GaRhS3 (Pnma) was studied in r²SCAN, where its vibrational entropy at 50 K equals 9.5 J/(mol K), its vibrational entropy at 100 K equals 33.5 J/(mol K), its vibrational entropy at 200 K equals 85.0 J/(mol K), its vibrational entropy at 298 K equals 125.5 J/(mol K), its vibrational entropy at 600 K equals 206.5 J/(mol K) and its vibrational entropy at 1000 K equals 269.0 J/(mol K).
Mg (Im-3m) was studied in r²SCAN, where its vibrational entropy at 50 K equals 3.1 J/(mol K), its vibrational entropy at 100 K equals 10.3 J/(mol K), its vibrational entropy at 200 K equals 23.3 J/(mol K), its vibrational entropy at 298 K equals 32.3 J/(mol K), its vibrational entropy at 600 K equals 49.2 J/(mol K) and its vibrational entropy at 1000 K equals 61.8 J/(mol K). When Mg (P63/mmc) is measured, the standard entropy is 32.68 J/(mol K) (298.15 K).
Within r²SCAN+U, Fe$_{2}$Ge$_{3}$O$_{8}$ (C2/m, No. 12) is found to have a vibrational entropy at 50 K of 9 J/(mol K), a vibrational entropy at 100 K of 42 J/(mol K), a vibrational entropy at 200 K of 127 J/(mol K), a vibrational entropy at 298 K of 209 J/(mol K), a vibrational entropy at 600 K of 398 J/(mol K) and a vibrational entropy at 1000 K of 555 J/(mol K).
Within r²SCAN+rVV10, Al$_{2}$CaBa$_{2}$As$_{4}$ (C2/m, No. 12) is found to have a vibrational entropy at 50 K of 40.5 J/(mol K), a vibrational entropy at 100 K of 117.9 J/(mol K), a vibrational entropy at 200 K of 238.5 J/(mol K), a vibrational entropy at 298 K of 320.4 J/(mol K), a vibrational entropy at 600 K of 472.5 J/(mol K) and a vibrational entropy at 1000 K of 585.9 J/(mol K).
β-gold monoselenide (AuSe) was studied in r²SCAN+rVV10, where its vibrational entropy at 50 K equals 18.2 J/(mol K), its vibrational entropy at 100 K equals 38.4 J/(mol K), its vibrational entropy at 200 K equals 67.0 J/(mol K), its vibrational entropy at 298 K equals 85.6 J/(mol K), its vibrational entropy at 600 K equals 119.8 J/(mol K) and its vibrational entropy at 1000 K equals 145.0 J/(mol K). In the lab, it shows a standard entropy of 19.3 cal/(mol K) (α, 298 K).
SrB$_{2}$S$_{4}$ (P2$_{1}$/c, No. 14) was studied in r²SCAN, where its vibrational entropy at 50 K equals 14.7 J/(mol K), its vibrational entropy at 100 K equals 45.5 J/(mol K), its vibrational entropy at 200 K equals 104.3 J/(mol K), its vibrational entropy at 298 K equals 153.3 J/(mol K), its vibrational entropy at 600 K equals 258.3 J/(mol K) and its vibrational entropy at 1000 K equals 343.0 J/(mol K).
NbHfLaO$_{6}$ (P$\bar{3}$1c, No. 163) was studied in r²SCAN, where its vibrational entropy at 50 K equals 19.8 J/(mol K), its vibrational entropy at 100 K equals 57.6 J/(mol K), its vibrational entropy at 200 K equals 132.3 J/(mol K), its vibrational entropy at 298 K equals 195.3 J/(mol K), its vibrational entropy at 600 K equals 332.1 J/(mol K) and its vibrational entropy at 1000 K equals 441.9 J/(mol K).
Within r²SCAN, Y2Ag2SeS3 (Cm) is found to have a vibrational entropy at 50 K of 45.6 J/(mol K), a vibrational entropy at 100 K of 116.0 J/(mol K), a vibrational entropy at 200 K of 225.6 J/(mol K), a vibrational entropy at 298 K of 298.4 J/(mol K), a vibrational entropy at 600 K of 434.4 J/(mol K) and a vibrational entropy at 1000 K of 535.2 J/(mol K).